DFT results

With r2SCAN+rVV10, we obtain for melt-quenched amorphous C₁₀N₁₁Si₇₉ (2.364 g/cc) (remark: a learned potential made the glass) a harmonic vibrational heat capacity per unit mass at 500 K of 0.882 kJ/(kg K) and a harmonic vibrational heat capacity per unit mass at 600 K of 0.914 kJ/(kg K).
Calculations on tetragonal Mn5 Ti4 V1 (P4/mmm, No. 123) with DFT-r2SCAN yield a ratio of absorption cross-section to particle volume for a small sphere suspended in water at wavelengths of 400 to 700 nm of 11 μm²/μm³ and a ratio of absorption cross-section to particle volume for a small sphere suspended in water at wavelengths of 700 to 1350 nm of 6.1 μm²/μm³.
Calculations on vanadium at the Li position in tetragonal Li8 N2 Te1 (I4₁md, No. 109) (site multiplicity 8, Wyckoff letter b, coordinates 0, 0.15, 0.18) with DD-RSH-CAM yield an ε(4+/3+) − E_v of 0.33 eV, an E_c − ε(4+/3+) of 3.66 eV, an ε(3+/2+) − E_v of 0.94 eV, an E_c − ε(3+/2+) of 3.04 eV, an ε(2+/+) − E_v of 2.26 eV and an E_c − ε(2+/+) of 1.72 eV.
With r2SCAN+rVV10, we obtain for TiN(001) in contact with AlF₃(112̄0) (remark: this method failed a lab check: a work of adhesion's change between two substrates) an ideal work of separation of 0.52 J/m2, an interfacial work of adhesion (bounded above by 2γ of the metal) of 0.52 J/m2 and a contact angle (CA) of 135 °.
With DFT-r2SCAN, we obtain for monoclinic Cu1 In2 La8 (C2/m, No. 12) a compression modulus of 38 GPa.
Calculations on hexagonal Ca1 Mo13 P9 (P6̄m2, No. 187) with DFT-r2SCAN yield a L* (CIELAB colour) of 78, a CIELAB a* of -1, a CIE b* of 3 and a chroma in the CIE L*a*b* colour space of 3.
Calculations on cubic Al1 In1 Sc1 Y1 (F4̄3m, No. 216) with DFT-PBEsol yield a lowest zone-center optical phonon frequency (negative if imaginary) of 153.4 cm-1.
With r2SCAN+rVV10, we obtain for tetragonal Hg1 Mg2 Se5 Zn2 (I4̄m2, No. 119) (calculated at 300 K) a cubic anharmonic force as a percentage of the harmonic force at classical thermal displacements of 23, a four-phonon percentage of the total scattering rate of heat-carrying phonons of 25 and a coherence contribution to lattice thermal conductivity in percent of 5.
With r2SCAN+rVV10, we obtain for monoclinic Au2 In1 Te3 (Cc, No. 9) a calculated E_gap of 0.00 eV.
Calculations on tetragonal Co1 Fe1 La1 Si2 (I4̄m2, No. 119) with DFT-r2SCAN (remark: metallic, and in good metals electrons carry most of the heat) yield a B/G of 1.18, a longitudinal acoustic velocity of 5.57 km/s, a transverse elastic wave velocity v_t of 3.52 km/s, a mean acoustic wave velocity of 3.87 km/s, a Debye temperature of 453 K and a glass limit of κ_lat of 1.1 W/m·K.
Calculations on a neutral O vacancy in Tl2Ru2O7 (Fd-3m) with DFT-r2SCAN yield a change in net magnetic moment per vacancy of 0.00 μ_B.
With r2SCAN+U, we obtain for perovskite NdCrO₃ a neodymium 5d occupation number per atom of 1.2, a band center ε_5d − E_VBM of occupied Nd states of -3.67 eV, a chromium 3d occupation number per atom of 4.1, a band center ε_3d − E_VBM of occupied Cr states of -2.31 eV, an oxygen 2p occupation number per atom of 5.0 and a band center ε_2p − E_VBM of occupied O states of -3.22 eV.
Calculations on triclinic C₂₈H₃₄CuN₄O₆ (P1̄, No. 2) with r2SCAN+rVV10 yield a m_h* (14° from c) of 42 m_e.
Calculations on cubic Al1 Fe4 Ta1 (F4̄3m, No. 216) with r2SCAN+SOC yield an orbital contribution to the Ta magnetic moment with spins oriented along the a axis of -0.044 μ_B and an orbital contribution to the Fe magnetic moment with spins oriented along the a axis of 0.050 μ_B.
With r2SCAN+U, we obtain for BaCe(CO3)2F (R-3m) a G-modulus of 36.6 GPa, a modulus of elasticity of 94.8 GPa, a Poisson's ratio ν of 0.30, a calculated density of 4.87 g cm⁻³, a K of 75.1 GPa and a universal anisotropy index A^U of 0.87. In the lab, it shows a density of 4.51 g/cm³ (huanghoite, natural mineral, mixed rare earths).
Calculations on CaRhAs2 (Pnma) with DFT-r2SCAN yield a cell volume per atom of 20.3 A^3/atom.
Calculations on monoclinic Cu1 Hg1 O5 Pu1 (C2/c, No. 15) with DFT-r2SCAN yield a calculated smallest valence-to-conduction band separation at the same k-point of 0.29 eV and a calculated E_g^SOC of 0.17 eV.
Calculations on α-ZrNBr with r2SCAN+rVV10 yield a one-dimensional r.m.s. amplitude of vibration of zirconium atoms at 298 K of 0.078 Å, a one-dimensional r.m.s. amplitude of vibration of nitrogen atoms at 298 K of 0.084 Å and a one-dimensional r.m.s. amplitude of vibration of bromine atoms at 298 K of 0.137 Å.
With DFT-r2SCAN, we obtain for a crystalline Ta₃ZrC₄/amorphous ZrO₂ gate stack, with 4.5 O/nm² at the interface (remark: a learned potential made the glass; this method failed its lab check) a Φ_m,eff of 3.669 eV.
Calculations on trigonal Dy1 K1 O8 Se2 (P3̄, No. 147) with DFT-r2SCAN yield a density of states effective mass for electrons of 0.60 m_e, a conduction band effective density of states N_c at 300 K of 1.2e+19 cm^-3, a splitting between the lowest and second-lowest conduction bands of 1.31 eV, a m_h of 11 m_e, a valence-band density-of-states effective mass of 16 m_e and an effective density of states at the valence band edge at 300 K of 1.6e+21 cm^-3.
With DFT-HSE06, we obtain for Y at the Al position in melt-quenched amorphous Al₂₅O₆₂.₅Si₁₂.₅ (remark: this method failed its lab check; a learned potential made the glass; HSE06 spreads holes too much in silica) a σ[ε(+1/0)] over sites, level referenced to the VBM of 0.33 eV.
With DFT-r2SCAN, we obtain for SrMgZnGa2 (I-4m2) a stiffness coefficient c11 of 99.2 GPa, a stiffness coefficient c12 of 18.3 GPa, a stiffness coefficient c13 of 33.3 GPa, a stiffness coefficient c33 of 92.8 GPa, a stiffness coefficient c44 of 40.9 GPa and a stiffness coefficient c66 of 33.0 GPa.
With DFT-r2SCAN, we obtain for tetragonal Ge1 Rh4 Sc3 (P4/mmm, No. 123) a Sc 3d PDOS at E_F (states/eV/Sc atom) of 0.22, a Rh 4d PDOS at E_F (states/eV/Rh atom) of 0.50, a Ge 4s PDOS at E_F (states/eV/Ge atom) of 0.043 and a Ge 4p PDOS at E_F (states/eV/Ge atom) of 0.42.
Calculations on tetragonal Ge3 Mg4 Sn1 Sr2 (P4̄m2, No. 115) with DFT-r2SCAN yield a L* (CIELAB colour) of 72, a CIELAB a* of -1, a CIE b* of -10 and a chroma in the CIE L*a*b* colour space of 10.
Calculations on pyrite-type PdAs₂(100) grown on monoclinic AlWO₄(201̄) with r2SCAN+rVV10 (remark: this method failed a lab check: work of separation) yield an ideal work of separation of 0.776 J/m2.
With r2SCAN+U, we obtain for tetragonal Ba2 F1 Fe1 O3 (P4/nmm, No. 129) a constant-volume specific heat capacity at 298 K of 0.382 kJ/(kg K).
With DFT-r2SCAN, we obtain for tetragonal Si3 Y1(001) surface (I4/mmm, No. 139) (terminated by 2 Y, with Y beneath and, on the other side, Y-terminated, with 4 Si beneath) a mean surface energy γ of 1.18 J/m2 and a tensile surface stress averaged over both faces and all in-plane directions of 2.0 N/m.
With DFT-r2SCAN, we obtain for cubic Fe4 Mo1 Ni1 (F4̄3m, No. 216) an electric field gradient V_zz at Mo of 0.00 ×10²¹ V/m², an electric field gradient V_zz at Fe of -7.04 ×10²¹ V/m², a Fe-site field-gradient asymmetry parameter of 0.00 and an electric field gradient V_zz at Ni of 0.00 ×10²¹ V/m².
With DFT-HSE06, we obtain for hexagonal At1 Br3 Eu2 (P6₃mc, No. 186) a calculated E_gap of 3.09 eV.
Calculations on TbAuSn (P63mc) with DFT-r2SCAN yield a L* (CIELAB colour) of 80, a CIELAB a* of -1, a CIE b* of 1 and a chroma in the CIE L*a*b* colour space of 1.
Calculations on C at the P position in orthorhombic In2 P4 Sr3 (Pnnm, No. 58) (4g position, fractional coordinates 0.24, 0.57, 0, growth environment where the defect forms most readily) with r2SCAN+rVV10 with HSE06 band edges yield a formation energy E_f of the defect with charge 0 for a Fermi level at the top of the valence band of 3.12 eV and a formation energy E_f of the defect with charge -1 for a Fermi level at the top of the valence band of 3.81 eV.
With r2SCAN+rVV10, we obtain for trigonal Br6 K1 Na1 Np1 (P3̄1c, No. 163) a formation energy per atom of -1.76 eV atom⁻¹.